{"formula": "Ti2TaW3", "sg": "Cmmm", "xc": "vdW-DF-C09", "unit-cell volume [Å³]": 192.2, "number of formula units Z": 2, "volume per atom [Å³]": 16.02}
{"formula": "RuIrCu3Al5", "sg": "Cm", "xc": "GGA-PBEsol", "unit-cell volume (20 atoms) [Å³]": 280.0}
{"formula": "PtIr", "sg": "I4_1/amd, No. 141", "xc": "PET-MAD-S 1.6 (machine-learned potential)", "unit-cell volume [Å³]": 117.8, "number of atoms in the cell": 8, "volume per atom [Å³]": 14.72}
{"formula": "Be4Au3Pd2Rh", "sg": "Amm2, No. 38", "xc": "r²SCAN", "unit-cell volume [Å³]": 251.6, "number of atoms in the cell": 20}
{"formula": "ZrS2", "sg": "P4_2/nmc, No. 137", "xc": "LDA", "unit-cell volume (Z = 2) [Å³]": 117.4}
{"formula": "LaNa3Cl6", "sg": "R3, No. 146", "xc": "HSE06", "unit-cell volume (hexagonal axes) [Å³]": 842.2, "number of formula units Z": 3, "volume per atom [Å³]": 28.07}
{"formula": "CdAgCuGeTe4", "sg": "C2, No. 5", "xc": "PET-MAD-S 1.6+D3(BJ) (machine-learned potential)", "unit-cell volume [Å³]": 477.7, "number of formula units Z": 2, "volume per atom [Å³]": 29.86}
{"formula": "Ni6Zn2C", "sg": "Fm-3m", "xc": "r²SCAN", "unit-cell volume (36 atoms) [Å³]": 377.3, "volume per atom [Å³]": 10.48}
{"formula": "BeLi2H4", "sg": "Pmn2_1, No. 31", "xc": "r²SCAN", "unit-cell volume [Å³]": 130.8, "number of atoms in the cell": 14}
{"formula": "Cd3Mg2S3Se2", "sg": "Imm2, No. 44", "xc": "MACE-MPA-0 (machine-learned potential)", "unit-cell volume [Å³]": 530.9, "number of formula units Z": 2, "volume per atom [Å³]": 26.54}
{"formula": "ordered IrBiTe0.75S0.25", "sg": "R3, No. 146", "xc": "HSE06", "unit-cell volume (hexagonal axes) [Å³]": 802.6, "number of atoms in the cell": 36}
{"formula": "UIr3B2", "sg": "P6/mmm", "xc": "r²SCAN", "unit-cell volume (Z = 1) [Å³]": 81.18}
{"formula": "Ni2Ta", "sg": "Fd-3m, No. 227", "xc": "r²SCAN", "unit-cell volume (Z = 8) [Å³]": 302.6}
{"formula": "Bi2Al3V3Sb", "sg": "C2, No. 5", "xc": "PET-OMat-S (machine-learned potential)", "unit-cell volume (Z = 2) [Å³]": 325.0}
{"formula": "MgZrZn4", "sg": "P6/mmm", "xc": "r²SCAN", "unit-cell volume [Å³]": 100.6, "number of atoms in the cell": 6, "volume per atom [Å³]": 16.77}
{"formula": "BiThSb", "sg": "P4/nmm, No. 129", "xc": "r2SCAN+rVV10", "unit-cell volume [Å³]": 184.3, "number of formula units Z": 2, "volume per atom [Å³]": 30.71}